Simulation summary

SnPbGe7Si in Cm by SCAN (remark: doubtful: it includes the strain energy of another functional's geometry) → ΔHf 0.11 eV per atom